Computed values

[r2SCAN+U] orthorhombic Li₃FeO₄ (space group Cmmm, no. 65): total magnetic moment = 0.00 μB per formula unit
[r²SCAN] trigonal Mn₂H₃ (space group P3̄m1, no. 164): total magnetic moment = 0.00 μB per formula unit
[r2SCAN+SOC] monoclinic Li₃CrMo₂O₆ (space group C2/m, no. 12) (remark: not the ground state; doubtful): net moment = 1.01 μB/formula unit
[r²SCAN] trigonal Li₂CoAl₂Si (space group P3̄m1, no. 164): net magnetic moment = 0.00 μB per formula unit
[r²SCAN] CrIr3ZnGa (space group P4/nmm): total spin moment = 0.00 μB/formula unit
[r2SCAN+rVV10] rhombohedral CdPO₃F (space group R3̄, no. 148): total magnetic moment = 0.00 μB/formula unit
[r2SCAN+rVV10] rhombohedral Ra₂Cd₆As₅ (space group R3̄m, no. 166): total spin moment = 0.00 μB per formula unit
[r2SCAN+rVV10] monoclinic BeCN₂ (space group Cc, no. 9): magnetic moment per formula unit = 0.00 μB
[r²SCAN] hexagonal HfVP (space group P6̄2m, no. 189): M_tot per f.u. = 1.33 Bohr magnetons
[r²SCAN] monoclinic RePdP₆ (space group C2/m, no. 12): net magnetic moment = 0.00 μB/formula unit
[RPBE] trigonal TiCo₆Ge₃Si₃ (space group P3m1, no. 156): total spin moment = 0.47 μB/formula unit
[r²SCAN] hexagonal Co₂NiIr₃ (space group P6̄2m, no. 189): magnetic moment = 6.91 μB per formula unit
[r²SCAN] hexagonal Ba₃MoN₃ (space group P6₃/m, no. 176): net moment per formula unit = 0.00 μB
[r²SCAN] Co4Si7 (space group R-3m): total magnetic moment per formula unit = 0.00 μB
[r²SCAN] orthorhombic MnHf₈Te₆ (space group Pmmn, no. 59) (remark: the magnetic order is undecided): total spin moment = 0.00 μB/formula unit
[r²SCAN] monoclinic Ba₆Ti₄Nb₄O₁₉ (space group Cm, no. 8): magnetic moment per formula unit = 0.00 μB
[r2SCAN+rVV10] CaY7Si8Te24 (space group R3) (remark: the magnetic order is undecided): magnetic moment per formula unit = 1.00 μB
[r2SCAN+D4] orthorhombic LuCuS₂ (space group Pnma, no. 62): magnetic moment = 0.00 μB per formula unit
[HSE] trigonal NaBaPO₄ (space group P3m1, no. 156): total spin moment = 0.00 μB per formula unit
[GGA-PBE] orthorhombic Ba₂Mn₅C₄ (space group Fmm2, no. 42): magnetic moment per formula unit = 0.00 μB
[r²SCAN] orthorhombic CaInBr₃ (space group Cmcm, no. 63): total magnetic moment = 0.00 μB per formula unit
[r²SCAN] monoclinic Li₅AgO₃ (space group P2₁/m, no. 11): total magnetic moment per formula unit = 0.00 μB
[r²SCAN] hexagonal Yb₂Ni₁₂P₇ (space group P6̄, no. 174): net moment per formula unit = 0.00 μB
[B1WC] rhombohedral PbNiC₂O₆ (space group R3̄m, no. 166) (remark: another spin order may be lower): net magnetic moment = 2.0 μB/formula unit
[r2SCAN+rVV10] orthorhombic Cs₅V₂Cl₉ (space group F222, no. 22): total spin moment = 0.00 μB/formula unit
[r²SCAN] orthorhombic GdLuS₃ (space group Cmcm, no. 63): net moment per formula unit = 7.0 μB
[r²SCAN] rock-salt PrN (space group Fm-3m) (remark: 4f moments left out): magnetic moment per formula unit = 0.00 μB
[r2SCAN+U] trigonal IrV₂O₆ (space group P3̄1m, no. 162): total spin moment = 1.00 μB per formula unit
[r2SCAN+rVV10] monoclinic Nb₂OTe₂ (space group P2₁/m, no. 11): magnetic moment = 0.00 μB/formula unit
[GGA-PBEsol] tetragonal Ir₁₂CoRu₂ (space group I4/m, no. 87) (remark: another spin order may be lower): total magnetic moment = 0.78 μB per formula unit
[r²SCAN] hexagonal LiLuPb (space group P6₃mc, no. 186): net moment per formula unit = 0.00 μB
[r²SCAN] hexagonal Ti₆GaGe (space group P6̄m2, no. 187): magnetic moment = 0.00 μB/formula unit